Q: What does rev-vdW-DF2 give for PtSnS₂Te₂ (P2/m) ((001) biaxial strain, ε = -2.4%)?
A: The largest Pt–ligand distance in the first coordination shell is 2.704 Å and the lattice strain perpendicular to the (001) planes is 1.803 %.